First-principles data

K₃Cu₃As₂ [R3̄m, #166]
functional: PET-OMAD-S (machine-learned potential)
cell volume (hexagonal axes, 24 atoms): 567.8 Å³

Zr2SiGe [Pmmm]
functional: MACE-MPA-0 (machine-learned potential)
unit cell volume: 74.97 Å³
number of formula units Z: 1
volume per atom: 18.74 Å³